Simulation summary

N3RuSr3 (P6_3/m); r2SCAN; cell volume: 276.6 Å³; number of formula units Z: 2
Al3BN4 (P3m1); PET-MAD-S 1.6 (machine-learned potential); unit cell volume (8 atoms): 74.66 Å³
FeMn2O8V2 (Cmce); PBE+U; unit cell volume (Z = 4): 642.2 Å³; volume per atom: 12.35 Å³
InMg4Pd3 (P4/mmm); PBEsol; cell volume: 134.8 Å³; number of formula units Z: 1
moganite (O2Si); SevenNet-0 (machine-learned potential); unit cell volume: 499.4 Å³; number of formula units Z: 12
Bi3In4S10 (P-1); r²SCAN+rVV10; cell volume V: 1563 Å³; number of atoms in the cell: 68; volume per atom: 22.99 Å³
Na2Ba7Si2S7 (P31m); r2SCAN; conventional cell volume: 1126 Å³; number of formula units Z: 2
HfMnPb (P4/nmm); r2SCAN; volume of the conventional unit cell (Z = 2): 138.2 Å³
B2 MoW; PBEsol; unit-cell volume: 31.04 Å³; number of formula units Z: 1; volume per atom: 15.52 Å³
AgAl3O12Si3Tl2 (Cc); r2SCAN; volume of the unit cell: 1479 Å³; number of formula units Z: 4
BaCuLaTe3 (Pnma); r²SCAN+rVV10; volume of the conventional unit cell: 802.6 Å³; number of formula units Z: 4
double perovskite Cl6Cs2NaY; PBEsol; volume of the unit cell: 1210 Å³; number of atoms in the cell: 40